Calculated properties

- Sr4CuTi3O12 (strontium copper titanium oxide) (space group #229): r2SCAN mean spins with what they induce (Cu) 1.4 μB
- FeTaO4 (space group C2/m): r2SCAN mean spins with what they induce (Fe) 4.85 μB
- CaCrF5 (space group P21/c): r²SCAN+U mean spins with what they induce (Cr) 3 μB
- FrFe(SO4)2 (space group #147): r²SCAN+U mean spins with what they induce (Fe) 5 μB
- MnGa2WO8 (manganese gallium tungsten oxide) (space group #65): r²SCAN+U mean spins with what they induce (Mn) 3 μB
- Ra3Nb2VO9 (space group P-3m1): r2SCAN mean spins with what they induce (V) 2.89 μB
- EuTl3 (space group P63/mmc): r²SCAN+U mean spins with what they induce (Eu) 7.2 μB
- La2TiVO6 (lanthanum titanium vanadium oxide) (space group #14): r²SCAN+U mean spins with what they induce (V) 3 μB
- Rb3LiMn2Br9 (rubidium lithium manganese bromide) (space group #164): r2SCAN mean spins with what they induce (Mn) 4.49 μB
- C5H4CuO4 (space group #92): r²SCAN+rVV10 mean spins with what they induce (Cu) 1 μB
- Sr2GdCu2GaO7 (space group Ima2): r2SCAN mean spins with what they induce (Gd) 6.98 μB, mean spins with what they induce (Cu) 0.63 μB
- KWCl6 (potassium tungsten chloride) (space group #15): r²SCAN+U+rVV10 mean spins with what they induce (W) 1 μB
- NiIrF6 (space group P-31c): r²SCAN+U mean spins with what they induce (Ni) 2 μB, mean spins with what they induce (Ir) 1 μB
- GaAl2VO6 (gallium aluminum vanadium oxide) (space group #146): r²SCAN+U mean spins with what they induce (V) 2 μB
- Ba2BiIrO6 (barium bismuth iridium oxide) (space group #2): r2SCAN mean spins with what they induce (Ir) 2 μB
- TmTcF7 (thulium technetium fluoride) (space group #4): r2SCAN mean spins with what they induce (Tc) 3 μB